2H-NbSe2 by optB88-vdW -> unit cell volume (Z = 2) 136.5 Å³
cubic Pb2MgWO6 by r2SCAN -> unit cell volume (40 atoms) 507.4 Å³